DFT results

| Compound | Space group | System | Functional | Remark | Result | experimental value |
|---|---|---|---|---|---|---|
| KAgAu2Se2 | C2/m | - | DFT-PBEsol | - | heat of formation -0.36 eV atom⁻¹ | - |
| beta-GaO(OH) | Pmn21 | at 600 K | DFT-r2SCAN | - | median mean free path of heat-carrying phonons 11 nm; median heat-carrier speed 3.8 km s⁻¹; median relaxation time of heat-carrying phonons 2.6 ps | - |
| Au<sub>5</sub>Al<sub>4</sub> | Immm | - | DFT-r2SCAN | metallic, and in good metals electrons carry most of the heat | B/G 3.71; longitudinal elastic wave velocity (v<sub>l</sub>) 3.76 km s⁻¹; transverse elastic wave velocity v<sub>t</sub> 1.67 km s⁻¹; average acoustic velocity 1.89 km s⁻¹; Debye temperature (Θ<sub>D</sub>) 221 K; glass limit of κ<sub>lat</sub> 0.61 W/m·K | - |
| La2Ge3Si | Pmm2 | - | DFT-r2SCAN | - | EFG tensor eigenvalue V<sub>zz</sub> for Si -3.03 ×10²¹ V/m²; asymmetry parameter of the electric field gradient at Si 0.77 | - |
| K4In2Si8O21 | P21/c | - | DFT-r2SCAN | - | shortest Si–O distance 1.58 Å; shortest In–O distance 2.06 Å; shortest K–O distance 2.68 Å | - |
| Fe<sub>3</sub>Ni<sub>20</sub>B<sub>6</sub> | Fm-3m | - | DFT-r2SCAN | - | density of electronic states at ε<sub>F</sub> 0.52 per eV per atom | - |
| NaB<sub>3</sub>H<sub>8</sub> | Pmmn | - | r²SCAN+rVV10 | - | heat of formation -0.21 eV atom⁻¹ | - |
| LuVBi<sub>2</sub> | I4/mmm | - | r²SCAN+rVV10 | - | mass density 10.20 g/cc; signed distance to the hull of all other phases (positive above) 304 meV atom⁻¹; E<sub>coh</sub> per atom 3.83 eV atom⁻¹; electronic density of states at the Fermi level N(E<sub>F</sub>) 0.54 per eV per atom | - |
| RuPt | P4/mmm | - | DFT-r2SCAN | - | lowest ω<sub>opt</sub>(Γ) (< 0 if imaginary) 158.3 cm-1 | - |
| CoNi<sub>2</sub>Al | P4/mmm | same cell size and shape as CoNi<sub>2</sub>Ga | PBEsol+SOC | - | density of states within about 0.2 eV of the Fermi energy 1.065 states/eV per atom; max. atomic spin moment m<sub>s</sub> 1.135 Bohr magnetons; maximum on-site orbital magnetic moment (absolute value) 0.085 Bohr magnetons | - |
| InSn | P4/mmm | +2% uniaxial strain along [100], other dimensions held | DFT-HSE06 | - | density of states within about 0.2 eV of the Fermi energy 0.442 states/eV per atom; Fermi-surface average of v<sub>F</sub> 12.13 10⁵ m/s; stress along the uniaxial loading direction (positive for tension) 1.647 GPa | - |
| ZrSnS<sub>4</sub> | C2/m | - | r²SCAN+rVV10 and r²SCAN | - | strongest infrared line wavenumber 153 cm-1; integrated intensity of the strongest infrared absorption band 1719 km/mol; sum of IR intensities 4045 km/mol; highest infrared-active longitudinal optical mode frequency 352 cm-1 | - |
| K<sub>2</sub>TcCl<sub>6</sub> | - | (111) surface slab, ~11 Å thick, outermost K replaced by Cs | DFT (LDA) | - | work function Φ 4.99 eV | - |
| MgSn<sub>2</sub>O<sub>2</sub>(PO<sub>4</sub>)<sub>2</sub> | Fdd2 | - | DFT-r2SCAN | - | E_above_hull 93 meV atom⁻¹; E<sub>coh</sub> per atom 5.12 eV atom⁻¹; mass density 4.34 g/cc; ΔE<sub>f</sub> with SOC -2.226 eV atom⁻¹ | - |
| AuF<sub>3</sub> | R-3c | - | r²SCAN shifted to the HSE06 gap | - | RI at 589 nm (polarization ⊥ c) 6.17; refractive index along the c axis at 589 nm 6.32 | - |
| SrMg<sub>14</sub>MnO<sub>16</sub> | Pmmm | - | r²SCAN+U | - | heat of formation -2.87 eV atom⁻¹ | - |
| La<sub>4</sub>In<sub>3</sub>Ga | R-3m | - | PET-OMAD-S (machine-learned potential) | without LO-TO splitting | highest-frequency Γ mode without LO–TO splitting 130 cm-1 | - |
| Ni<sub>4</sub>InSn<sub>6</sub> | I-42m | - | DFT-r2SCAN | - | optical absorption per unit volume of a small spherical particle in water between 400 and 700 nm 14 μm²/μm³; optical absorption per unit volume of a small spherical particle in water between 700 and 1350 nm 4.9 μm²/μm³ | - |
| Li on an AlP (001) substrate | - | - | DFT-r2SCAN | - | interfacial energy -1.59 J/m² | - |
| Mo<sub>3</sub>B<sub>2</sub> (100) surface | P4/mbm | top layer Mo, then B | DFT-r2SCAN | - | surface formation energy 3.25 J/m² | - |
| Nb<sub>2</sub>Pt<sub>3</sub>S<sub>8</sub> | Pbam | - | DFT-r2SCAN | - | effective mass of holes in the c direction 0.92 mₑ; hole mass along the a-axis 1.3 mₑ; m<sub>h</sub>* along b 2.4 mₑ | - |
| Tl<sub>3</sub>In<sub>5</sub>(OH)<sub>16</sub>F<sub>8</sub> (001) surface | P-1 | - | r²SCAN+rVV10 | from the mean of two faces 0.8 eV apart | surface semilocal ionization energy 7.70 eV; surface EA (semi-local DFT) 5.48 eV | - |
| Li<sub>2</sub>RaGeS<sub>4</sub> | I-42m | - | DFT-r2SCAN | - | E_above_hull 0.0 meV atom⁻¹; E<sub>coh</sub> per atom 3.96 eV atom⁻¹; mass density 3.88 g/cc; ΔE<sub>f</sub> with SOC -1.416 eV atom⁻¹ | - |
| BaAu8Zn4 | I4/mmm | - | DFT-r2SCAN | - | volume per atom 18.2 Å³ per atom | - |
| Ag<sub>6</sub>SiO<sub>4</sub>(SeO<sub>4</sub>) | I4<sub>1</sub>/amd | Sr at the Ag position, 8e site (0, 0.25, 0.11), in equilibrium with the decomposition products of the host | r²SCAN with HSE06 band edges | - | formation energy for E<sub>F</sub> in the middle of the band gap 1.70 eV | - |
| Sr<sub>3</sub>IrZn<sub>2</sub> | Pnma | - | DFT-r2SCAN | - | plasma frequency ω<sub>p</sub> 1.91 eV; root mean square (RMS) electron velocity on the Fermi surface 2.59 ×10⁵ m/s; ρλ 37.9 ×10⁻¹⁶ Ω m²; ω<sub>p</sub>,min 1.56 eV; Drude plasma energy (maximum over directions) 2.46 eV; ρ<sub>0λ</sub> along the best axis 24.8 ×10⁻¹⁶ Ω m² | - |
| Rb<sub>2</sub>Zn<sub>3</sub>(P<sub>2</sub>O<sub>7</sub>)<sub>2</sub> | P2<sub>1</sub> | - | DFT-r2SCAN | - | conduction-band effective mass 0.52 mₑ | - |
| CaLaPt<sub>2</sub> | Amm2 | - | DFT-r2SCAN | - | unscreened free-electron (Drude) plasma energy 4.02 eV; smallest eigenvalue of the unscreened plasma frequency tensor 3.62 eV; energy of the lowest plasmon mode 10.39 eV; solar absorptance α<sub>s</sub> (opaque) 51 %; luminous transmittance of a 10 nm thick film 27 %; width of the energy range where the principal components of Re ε differ in sign 0.00 eV | - |
| TiCoBi | F-43m | p-type transport | r²SCAN + SOC | The undoped crystal's own electrons and holes change the coefficient by 10 μV/K or more up to 10¹⁹ per cm³ at 900 K, and the second set's often at heavier doping and lower temperature too. Those values hang on the gap, and on giving electrons and holes the same relaxation time. HSE06 gives these bands a gap of 1.10 eV | highest power factor normalised by the relaxation time at 300 K 26 ×10¹⁰ W/(m K² s); highest power factor normalised by the relaxation time at 600 K 74 ×10¹⁰ W/(m K² s); highest power factor normalised by the relaxation time at 900 K 110 ×10¹⁰ W/(m K² s) | - |
| BaSr3O4 | Pm-3m | +2% biaxial strain in the (001) plane | DFT-PBEsol | - | lowest ω<sub>opt</sub>(Γ) (< 0 if imaginary) 40.23 cm-1 | - |
| Sb | R-3m | - | r²SCAN+D4 | - | heat of formation 0.04 eV atom⁻¹ | Sb (amorphous, IV explosive): formation enthalpy 2.54 kcal/mol (298 K) |
| antifluorite K<sub>2</sub>Te | - | uniaxially strained by +4.5% along [001] | MN12-SX | - | calculated electronic band gap 2.12 eV | - |